TiNbSi4C6 in Pmm2 by r²SCAN-L -> volume of the unit cell 137.2 Å³, number of formula units Z 1
Ca4PdIn in C2/c by MACE-MPA-0 (machine-learned potential) -> volume of the unit cell (Z = 4) 750.1 Å³
Ru2Co in P63/mmc by PBEsol -> volume of the unit cell 74.65 Å³, number of formula units Z 2
As2OS2 in P1 by rVV10 -> volume of the unit cell (Z = 2) 211.2 Å³
CaHfN2 in P4/nmm by r2SCAN -> volume of the unit cell 125.3 Å³, number of atoms in the cell 8, volume per atom 15.66 Å³
K2PtAs2 in Cmcm by optB86b-vdW -> volume of the unit cell (Z = 4) 549.4 Å³
In6NP4As in R3 by PBEsol -> volume of the unit cell (hexagonal axes, 36 atoms) 854.9 Å³
B2 ZrRu by PBE -> volume of the unit cell 34.83 Å³, number of atoms in the cell 2